Calculated properties

crystal	space group	case	method	result	expt.
Cs5Au3Sn2	P-4	-	DFT-HSE06	calculated bandgap 0.86 eV	-
CsAu3S2	P-3m1	-	DFT-HSE06	calculated minimum direct band gap 3.05 eV	-
Ca3P2O8	R-3m	-	DFT-PBEsol	static ε_r 30.9	Ca3P2O8 (α, P21/c): static permittivity 9.4 (ceramic, microwave frequency, sintered 1500 C for 8 h)
TlICl	I4/mmm	-	r2SCAN+rVV10	volume 35.7 Å³ per atom	-
cristobalite-type BAsO4	-	pressure: 5 GPa	DFT-PBEsol	softest optical mode frequency at q = 0 (negative if unstable) 226.9 cm-1; Tr(κ_L)/3 at 300 K 34.61 W/m-K; κ_L perpendicular to c at 300 K 34.85 W/m-K; c-axis lattice thermal conductivity at 300 K 34.11 W/m-K; average lattice thermal conductivity of the isotopically pure crystal at 300 K 34.72 W/m-K	-
ZnGa2Se4	P-42m	-	r2SCAN+rVV10	E_f -0.75 eV atom⁻¹	-
α-Mg3Sb2	-	uniaxial strain ∥ [11-20]: -0.5%	DFT-r2SCAN	calculated bandgap 0.56 eV	unstrained Mg3Sb2 (α, P-3m1): band gap 0.82 eV (298 K)
RaSrHf2O6	Pmma	-	DFT-r2SCAN	magnetic moment 0.00 Bohr magnetons per atom	-
MoS3	P-1	-	r2SCAN+rVV10	volume 21.0 Å³ per atom	-
SrN2	I4/mmm	-	DFT-r2SCAN	minimum plasma energy over polarizations 4.28 eV; flat-surface solar absorptance 14 %; negative of the ratio of the real to the imaginary part of the permittivity at 633 nm 8.60; power reflection coefficient at 633 nm 91 %; daylight transmittance at a film thickness of 10 nm 86 %	-
BaFe2As2	I4/mmm	-	DFT-HSE06	calculated bandgap 0.27 eV	BaFe2As2 (phase not stated): band gap 0 eV (a metal, no gap)
Li3Fe2As3O8	Pm	-	r2SCANh	r²SCANh bandgap E_g 2.54 eV; difference between the direct and fundamental band gaps (r2SCANh) 0.00 eV	-